AtCoO₆Sr [P312, #149]; HSE06 hybrid DFT; cell volume V: 124.5 Å³; number of formula units Z: 1
CaHf₂O₆Sr [P4/mmm, #123]; GGA-PBE; cell volume: 139.9 Å³; number of formula units Z: 1; volume per atom: 13.99 Å³
Cl₂I₄K₂Pt [I4/mmm, #139]; r2SCAN+rVV10; volume of the unit cell: 605.7 Å³; number of formula units Z: 2; volume per atom: 33.65 Å³
Bi₂Np [Cmce, #64]; MACE-MPA-0 (machine-learned potential); unit cell volume (24 atoms): 728.3 Å³
barium zirconium selenide [I4/mcm, #140]; AM05; cell volume V (20 atoms): 553.4 Å³; volume per atom: 27.67 Å³
tantalum monoarsenide [P6₃/mmc, #194]; GGA-PBEsol; volume of the unit cell: 67.98 Å³; number of formula units Z: 2
bismuth(I) chloride [C2/m, #12]; r2SCAN meta-GGA; cell volume: 531.8 Å³; number of atoms in the cell: 16
In5AlAs2Sb4 [P3m1]; r2SCAN meta-GGA; cell volume V: 383.3 Å³; number of formula units Z: 1
H₃LiRh [Pm3̄m, #221]; GGA-PBEsol; unit-cell volume: 38.85 Å³; number of atoms in the cell: 5; volume per atom: 7.770 Å³
AlPd₂Sr [P6₃/mmc, #194]; PET-OMAD-S (machine-learned potential); unit cell volume (Z = 2): 170.6 Å³; volume per atom: 21.32 Å³
PtCo5Al6 [Cmmm]; SOGGA; conventional cell volume: 281.9 Å³; number of atoms in the cell: 24
AlInPSb [P4̄m2, #115]; WC; volume of the conventional unit cell: 215.2 Å³; number of formula units Z: 2; volume per atom: 26.90 Å³
As₃Hg₂Mg₂Rb [Pmmm, #47]; PET-MAD-S 1.6 (machine-learned potential); conventional cell volume: 210.5 Å³; number of formula units Z: 1
Al₂Co₄NbTi [P4/mmm, #123]; AM05; conventional cell volume (8 atoms): 98.78 Å³
O₄Sn₂Th [I4/mmm, #139]; HSE06 hybrid DFT; cell volume: 237.6 Å³; number of formula units Z: 2
AsGa₃InP₃ [Cm, #8]; GFN1-xTB (tight binding); unit cell volume: 373.6 Å³; number of formula units Z: 2; volume per atom: 23.35 Å³
InGa4P2As3 [R3m]; revPBE+D3(BJ); conventional cell volume (hexagonal axes): 678.5 Å³; number of atoms in the cell: 30; volume per atom: 22.62 Å³
AlAs₂B [I4̄2d, #122]; HSE06 hybrid DFT; volume of the unit cell (Z = 4): 285.1 Å³
Bi4Sb2STe8 [C2/m]; r2SCAN+rVV10; volume of the conventional unit cell (Z = 2): 997.9 Å³
calcium metatantalate [P3̄1m, #162]; PET-OMAD-S (machine-learned potential); unit-cell volume (9 atoms): 118.5 Å³
ZnInGaO4 [Imma]; GGA-PBEsol; unit cell volume (Z = 4): 323.9 Å³; volume per atom: 11.57 Å³
Ni₂Pt₅ [I4/mmm, #139]; GGA-PBEsol; volume of the conventional unit cell: 192.5 Å³; number of formula units Z: 2; volume per atom: 13.75 Å³
GaInN₁₂Sc₄Y₆ [C2/m, #12]; GGA-PBEsol; unit cell volume: 619.3 Å³; number of formula units Z: 2
KAgCl2 [Pmn21]; r2SCAN+rVV10; cell volume: 199.9 Å³; number of formula units Z: 2
Na2MgO2 [P21/c]; r2SCAN meta-GGA; cell volume: 262.4 Å³; number of formula units Z: 4
AgFeF5 [C2/m]; HSE06 hybrid DFT; unit cell volume: 414.7 Å³; number of atoms in the cell: 28; volume per atom: 14.81 Å³
BeP₄PbSnZn [I4̄, #82]; HSE06 hybrid DFT; volume of the unit cell (Z = 2): 347.0 Å³; volume per atom: 21.69 Å³
CoCs₂Cu₃F₁₂ [P1, #1]; r2SCAN+U; volume of the conventional unit cell: 271.6 Å³; number of formula units Z: 1
As₄Si₂Sr₃ [C2/c, #15]; r2SCAN+rVV10; volume of the unit cell (36 atoms): 962.3 Å³
Se₂Sn₂TiZr [P4mm, #99]; PET-MAD-S 1.6 (machine-learned potential); unit cell volume: 126.6 Å³; number of formula units Z: 1
BaSrSi [F-43m]; GGA-PBEsol; conventional cell volume (12 atoms): 459.6 Å³; volume per atom: 38.30 Å³
Cd₂HgSe₂Te [Cm, #8]; GGA-PBEsol; unit cell volume: 362.9 Å³; number of atoms in the cell: 12; volume per atom: 30.25 Å³